DFT results

With r2SCAN+rVV10, we obtain for a film of CuSe₂ (010) on TiS₂ (0001) a minimum distance across the interface d_min of 3.19 Å and an interface dipole of -0.800 eV.
Calculations on I4/mmm In(101) on I-42d AgInS2(101) with r2SCAN+rVV10 with HSE06 band edges (remark: this method failed a lab check: a barrier's change between two metals on one substrate) yield an n-type barrier height of 0.169 eV and a p-type barrier height of 1.28 eV.
With r2SCAN+rVV10, we obtain for KAuPSe₂S (C2/m, monoclinic) an energy above the convex hull of 3 meV/atom, a cohesive energy (E_coh) of 3.39 eV/atom, a density of 4.89 g/cm³ and a formation energy per atom including spin-orbit coupling of -0.583 eV/atom.
Calculations on NbV₂Rh₃ (P4/mmm, tetragonal) with r2SCAN yield a site-averaged V spin moment (incl. induced contributions) of 1.08 Bohr magnetons.
Calculations on S vacancy in 10H-ZnS (P63mc) (site 2a at 0 0 0.28, in the growth that favours it most) with r2SCAN with HSE06 band edges yield an energy of formation for net charge +2 with the electron chemical potential at the VBM of -1.24 eV, an energy of formation for net charge +1 with the electron chemical potential at the VBM of 0.77 eV, an energy of formation for net charge 0 with the electron chemical potential at the VBM of 2.03 eV, an energy of formation for net charge -1 with the electron chemical potential at the VBM of 4.94 eV and an energy of formation for net charge -2 with the electron chemical potential at the VBM of 7.92 eV.
With r2SCAN, we obtain for CsNaRe2O8 (P-3m1) a Na NQCC (absolute value) of 0.487 MHz, a highest zero-field quadrupole resonance frequency of the Na nuclei of 0.243 MHz, a Vzz(Re) of 5.79 ×10²¹ V/m², an electric field gradient asymmetry η at the rhenium nucleus of 0.00, a Re NQCC (absolute value) of 272 MHz and a highest zero-field quadrupole resonance frequency of the Re nuclei of 81.5 MHz.
Calculations on FeRhAs6 (C2/m) with r2SCAN yield a magnetic moment of 0.00 μB per atom.
With r2SCAN shifted to the HSE06 gap, we obtain for BaGaIrO6 (P312) a long-wavelength limit of the optical refractive index n∞ of 2.55, an electronic part of the relative permittivity (εel) of 6.53, a RI at 589 nm of 2.72, a long-wavelength birefringence of 0.323, a refractive-index anisotropy at 589 nm of 0.345 and a photon energy hν at the 1 per micron onset of direct absorption of 1.52 eV.
Calculations on CoNiAs (P4/nmm, tetragonal) with r2SCAN yield a Ni NQCC (absolute value) of 7.64 MHz, a highest zero-field quadrupole resonance frequency of the Ni nuclei of 4.16 MHz, a Vzz(As) of -5.69 ×10²¹ V/m², an electric field gradient asymmetry η at the arsenic nucleus of 0.22, an As NQCC (absolute value) of 42.8 MHz and a highest zero-field quadrupole resonance frequency of the As nuclei of 21.6 MHz.
With HSE06, we obtain for BaSb (P6̄2m, hexagonal) a theoretical bandgap energy of 0.71 eV.
With r2SCAN, we obtain for CaPd₃Ti₄O₁₂ (Im3̄, cubic) (remark: has imaginary modes) an electronic part of the relative permittivity (εel) of 8.99, an optical index n of 3.00, a birefringence magnitude of 0.000, a reflectance in the transparent region below the gap of 0.250, an electronic polarizability volume of 36.5 Å³ per formula unit and an ωLO,max of 646 cm^-1.
Calculations on V₄AuGa (Cmmm, orthorhombic) with r2SCAN yield a bulk resistivity times mean free path along the axis where the product is largest of 31.1 ×10⁻¹⁶ Ω m².
Calculations on Cs₂CaCdBi₂ (P4̄m2, tetragonal) with r2SCAN shifted to the HSE06 gap + SOC yield a theoretical E_onset − Eg of 0.24 eV, a photon energy hν at the 10 per micron onset of direct absorption of 1.54 eV, a direct-transition absorption coefficient α(589 nm) of 23 per μm and a maximum theoretical PV efficiency for a 0.5-micrometer-thick absorber (direct absorption only) of 5.2 %.
Calculations on Pb3(IO3)2Cl4 (C2/c) with r2SCAN yield an elastic constant C44 of 13.6 GPa, an elastic constant C55 of 13.1 GPa, an elastic constant C66 of 9.8 GPa, an elastic constant C15 of 4.6 GPa, an elastic constant C25 of -2.3 GPa and an elastic constant C35 of -0.8 GPa.
Calculations on ScZrInGa (P4mm, tetragonal) with OFR2 yield a V/N of 19.8 Å³/atom.
With r2SCAN, we obtain for Bi₂GeO₅ (Cm, monoclinic) a largest linear electro-optic coefficient of 8.69 pm/V, a largest EO figure of merit n³r of 87.6 pm/V and a maximum n³r/ε with ε along the applied field of 7.03 pm/V.
Calculations on Cd₃TeSe₂ (Fdd2, orthorhombic) with HSE06 yield a theoretical smallest direct gap of 1.44 eV, a theoretical energy gap including spin-orbit interaction of 1.25 eV and a theoretical minimum direct band gap with spin-orbit coupling of 1.25 eV.
With r2SCAN, we obtain for KLi2As (Pmmn) an average LO phonon energy of 22 meV.
Calculations on HfTiN2 (P-3m1) with r2SCAN yield a cell parameter a of 3.105 Å and a lattice parameter c of 15.15 Å.
With r2SCAN shifted to the HSE06 gap, we obtain for BaInF₅ (C2/c, monoclinic) a RI at 589 nm (3° from the c axis) of 1.43, a refractive index nb at 589 nm of 1.43 and a refractive index nearly perpendicular to (100) at a wavelength of 589 nm of 1.44.
With r2SCAN + SOC, we obtain for Na₂SrF₄ (I4₁/amd, tetragonal) a valence-band spin splitting Δv of 0.00 meV, a coefficient α of the SOC-induced valence-band spin splitting of 0.00 eV Å, a spin splitting of the conduction band of 0.00 meV and a spin-splitting coefficient αCB of 0.00 eV Å.
With r2SCAN+rVV10 shifted to the HSE06 gap, we obtain for C₁₄H₂₈N₂O₄ (P1̄, triclinic) a photon energy hν at the 1 per micron onset of direct absorption of 4.02 eV, a theoretical E_onset − Eg of 0.01 eV, a photon energy hν at the 10 per micron onset of direct absorption of 4.02 eV, a direct-transition absorption coefficient α(589 nm) of 0.00 per μm and a maximum theoretical PV efficiency for a 0.5-micrometer-thick absorber (direct absorption only) of 0.0 %.
Calculations on anti-PbCl2-type Cs₂S with r2SCAN+rVV10 yield an elastic constant C44 of 7.2 GPa, an elastic constant C55 of 8.1 GPa and an elastic constant C66 of 10.4 GPa.
Calculations on Hf₃C₂O (C2/m, monoclinic) with r2SCAN yield a CIELAB lightness L* of 74, a redness (a*) of 6, a b* of 27 and a metric chroma C*ab of 28.
Calculations on erbium substitution for cobalt at the seven-fold CoSi₂(001)/Si(001) interface (1.69 x 10^14 cm^-2) with r2SCAN (remark: another sort of site lies lower; the contact is strongly strained; a lone dopant may differ; an idealized interface; this method failed its lab check) yield an energy of segregation to the interface from within CoSi₂ of -4.29 eV.
With r2SCAN, we obtain for CoPd₂ (Immm, orthorhombic) an average Bader volume of Co of 11.0 Å³ and an average Bader volume of Pd of 15.3 Å³.
Calculations on Pr₃MnBi₅ (P6₃/mcm, hexagonal) with r2SCAN+rVV10 yield an average Pr Bader charge of 1.43 e, an average Mn Bader charge of 0.66 e and an average Bi Bader charge of -0.99 e.
Calculations on Al₃SbTe₂ (C2/m, monoclinic) with LDA yield an electronic DOS in a window of about ±0.4 eV centered on the Fermi energy of 0.288 states/eV per atom.
Calculations on La₂Pd₄GaSi₃ (P4̄m2, tetragonal) with r2SCAN yield an elastic constant C11 of 189 GPa, an elastic constant C12 of 69.3 GPa, an elastic constant C13 of 110 GPa, an elastic constant C33 of 168 GPa, an elastic constant C44 of 61.1 GPa and an elastic constant C66 of 26.9 GPa.
With r2SCAN, we obtain for YAlGeO5 (Pbam) (at 300 K) a 50% thermal conductivity accumulation frequency at 100 nm grain size of 109 cm^-1 and a 90% thermal conductivity accumulation frequency at 100 nm grain size of 347 cm^-1.
Calculations on SrPdAu₄ (P6̄m2, hexagonal) with r2SCAN yield a nearest-neighbour spacing d(Au–Au) of 2.78 Å, a shortest Pd–Au bond length of 2.79 Å and a shortest Sr–Pd bond length of 3.24 Å.
With r2SCAN+rVV10, we obtain for CuZn(110) on ZnGa2O4(001) (spinel structure) (remark: this method failed a lab check: a work of adhesion's change between two substrates) a work of separation of 1.05 J/m2, an adhesion work (no more than twice the surface energy of the metal) of 1.05 J/m2 and a contact angle of 111 deg.